Simulation summary

We ran HSE06+SOC on valence-band holes in orthorhombic CuHfS$_{4}$Y in Imma and found that its absolute Seebeck coefficient S(T = 900 K) at doping level N = 1e+18 cm⁻³ is 621 μV/K, its absolute Seebeck coefficient S(T = 900 K) at doping level N = 1e+19 cm⁻³ is 454 μV/K, its absolute Seebeck coefficient S(T = 900 K) at doping level N = 1e+20 cm⁻³ is 270 μV/K and its absolute Seebeck coefficient S(T = 900 K) at doping level N = 1e+21 cm⁻³ is 129 μV/K.
We ran HSE06+SOC on valence-band holes in rhombohedral KPt$_{2}$S$_{3}$ in R$\bar{3}$m and found that its absolute Seebeck coefficient S(T = 900 K) at doping level N = 1e+18 cm⁻³ is 774 μV/K, its absolute Seebeck coefficient S(T = 900 K) at doping level N = 1e+19 cm⁻³ is 575 μV/K, its absolute Seebeck coefficient S(T = 900 K) at doping level N = 1e+20 cm⁻³ is 377 μV/K and its absolute Seebeck coefficient S(T = 900 K) at doping level N = 1e+21 cm⁻³ is 179 μV/K.